DFT results

| Formula | Space group | Method | Mean distance from the Cl site to its first shell of neighbours [Å] |
|---|---|---|---|
| tungsten(V) oxytrichloride | No. 12 | r2SCAN+rVV10 | 2.374 |